First-principles data

Formula & Space group & Method & Result \\
\hline
V3O5 & P2/c & r2SCAN+U & rms displacement along one axis at 298 K (V) 0.058 Å; rms displacement along one axis at 298 K (O) 0.070 Å \\
Tl$_{5}$Hg$_{2}$I$_{4}$Br$_{5}$ & I4/mcm & r2SCAN+rVV10 & rms displacement along one axis at 298 K (Tl) 0.195 Å; rms displacement along one axis at 298 K (Hg) 0.196 Å; rms displacement along one axis at 298 K (I) 0.178 Å; rms displacement along one axis at 298 K (Br) 0.164 Å \\
MnGaB & Cmmm & r²SCAN & rms displacement along one axis at 298 K (Mn) 0.062 Å; rms displacement along one axis at 298 K (Ga) 0.087 Å; rms displacement along one axis at 298 K (B) 0.069 Å \\
Cu$_{4}$FeGe$_{2}$S$_{7}$ & C2 & r²SCAN & rms displacement along one axis at 298 K (Cu) 0.119 Å; rms displacement along one axis at 298 K (Fe) 0.099 Å; rms displacement along one axis at 298 K (Ge) 0.087 Å; rms displacement along one axis at 298 K (S) 0.092 Å \\
perovskite RbPdF$_{3}$ & - & r²SCAN & rms displacement along one axis at 298 K (Rb) 0.129 Å; rms displacement along one axis at 298 K (Pd) 0.075 Å; rms displacement along one axis at 298 K (F) 0.135 Å \\
KNaZnP$_{2}$O$_{7}$ & P2$_{1}$/c & r²SCAN & rms displacement along one axis at 298 K (K) 0.162 Å; rms displacement along one axis at 298 K (Na) 0.118 Å; rms displacement along one axis at 298 K (Zn) 0.102 Å; rms displacement along one axis at 298 K (P) 0.098 Å; rms displacement along one axis at 298 K (O) 0.126 Å \\
dehydroxylated pyrophyllite (Al$_{2}$Si$_{4}$O$_{11}$) & - & r2SCAN+rVV10 & rms displacement along one axis at 298 K (Al) 0.074 Å; rms displacement along one axis at 298 K (Si) 0.071 Å; rms displacement along one axis at 298 K (O) 0.098 Å \\
TiCu2 & Cmcm & r²SCAN & rms displacement along one axis at 298 K (Ti) 0.074 Å; rms displacement along one axis at 298 K (Cu) 0.080 Å \\
Cs$_{2}$PtC$_{2}$ & P-3m1 & r²SCAN & rms displacement along one axis at 298 K (Cs) 0.175 Å; rms displacement along one axis at 298 K (Pt) 0.129 Å; rms displacement along one axis at 298 K (C) 0.134 Å \\
Re3As7 & Im-3m & r²SCAN & rms displacement along one axis at 298 K (Re) 0.057 Å; rms displacement along one axis at 298 K (As) 0.064 Å \\
NiCoGeO$_{4}$ & Imma & r2SCAN+U & rms displacement along one axis at 298 K (Ni) 0.064 Å; rms displacement along one axis at 298 K (Co) 0.066 Å; rms displacement along one axis at 298 K (Ge) 0.056 Å; rms displacement along one axis at 298 K (O) 0.070 Å \\
BaPdSi$_{3}$ & I4mm & r²SCAN & rms displacement along one axis at 298 K (Ba) 0.081 Å; rms displacement along one axis at 298 K (Pd) 0.079 Å; rms displacement along one axis at 298 K (Si) 0.094 Å \\
tellurium(VI) oxide & Pnna & r²SCAN & rms displacement along one axis at 298 K (Te) 0.065 Å; rms displacement along one axis at 298 K (O) 0.086 Å \\
CaMgNiH4 & P213 & r²SCAN & rms displacement along one axis at 298 K (Ca) 0.126 Å; rms displacement along one axis at 298 K (Mg) 0.101 Å; rms displacement along one axis at 298 K (Ni) 0.087 Å; rms displacement along one axis at 298 K (H) 0.167 Å \\
NiGeSbO6 & P-31c & r2SCAN+U & rms displacement along one axis at 298 K (Ni) 0.073 Å; rms displacement along one axis at 298 K (Ge) 0.064 Å; rms displacement along one axis at 298 K (Sb) 0.061 Å; rms displacement along one axis at 298 K (O) 0.076 Å \\
Eu$_{5}$Ru$_{2}$O$_{12}$ & C2/m & r²SCAN & rms displacement along one axis at 298 K (Eu) 0.066 Å; rms displacement along one axis at 298 K (Ru) 0.060 Å; rms displacement along one axis at 298 K (O) 0.080 Å \\
Cu$_{2}$MnGeS$_{4}$ & Pmn2$_{1}$ & r²SCAN & rms displacement along one axis at 298 K (Cu) 0.123 Å; rms displacement along one axis at 298 K (Mn) 0.113 Å; rms displacement along one axis at 298 K (Ge) 0.089 Å; rms displacement along one axis at 298 K (S) 0.097 Å \\
YTe$_{2}$ & P4/nmm & r2SCAN+rVV10 & rms displacement along one axis at 298 K (Y) 0.114 Å; rms displacement along one axis at 298 K (Te) 0.120 Å \\
PtTe & R-3m & r2SCAN+rVV10 & rms displacement along one axis at 298 K (Pt) 0.096 Å; rms displacement along one axis at 298 K (Te) 0.100 Å \\
Y$_{6}$SeO$_{12}$ & R-3 & r²SCAN & rms displacement along one axis at 298 K (Y) 0.064 Å; rms displacement along one axis at 298 K (Se) 0.054 Å; rms displacement along one axis at 298 K (O) 0.075 Å \\
tetragonal yttrium(III) phosphate & - & r²SCAN & rms displacement along one axis at 298 K (Y) 0.062 Å; rms displacement along one axis at 298 K (P) 0.060 Å; rms displacement along one axis at 298 K (O) 0.082 Å \\
MgPtSc$_{2}$O$_{6}$ & R-3 & r²SCAN & rms displacement along one axis at 298 K (Mg) 0.072 Å; rms displacement along one axis at 298 K (Pt) 0.052 Å; rms displacement along one axis at 298 K (Sc) 0.068 Å; rms displacement along one axis at 298 K (O) 0.073 Å \\
In$_{2}$GaAs$_{3}$ & I-4m2 & r2SCAN+rVV10 & rms displacement along one axis at 298 K (In) 0.107 Å; rms displacement along one axis at 298 K (Ga) 0.100 Å; rms displacement along one axis at 298 K (As) 0.096 Å \\
Mg$_{3}$MnNi$_{2}$ & Fd-3m & r²SCAN & rms displacement along one axis at 298 K (Mg) 0.093 Å; rms displacement along one axis at 298 K (Mn) 0.077 Å; rms displacement along one axis at 298 K (Ni) 0.080 Å \\